compound; symmetry; system; functional; result
ZnHg2SeTe2; P3m1, No. 156; at 4 GPa; TASK; median energy of optical excitations 4.105 eV
C6H12N2O4; P-1, No. 2; -; r²SCAN+D3(BJ); median energy of optical excitations 12.09 eV
4H-SnS2; -; -1% strain applied along the [11-20] axis; r²SCAN+D3(BJ); "median energy of optical excitations 5.895 eV; elastic strain energy 0.961 meV atom⁻¹; uniaxial tensile stress (negative in compression) -1.304 GPa"
SnGe3Se3Te; Amm2; +2% biaxial strain in the (100) plane; r2SCAN; "median energy of optical excitations 1.950 eV; elastic strain energy 4.920 meV atom⁻¹; half-trace of the in-plane stress tensor (compression negative) 1.612 GPa"